Q: What does DFT-HSE06 give for ZnAlON (R3m) (remark: or more)?
A: The minimum same-k energy spacing from the lowest conduction band to the next near the conduction band minimum in HSE06 is 3 eV.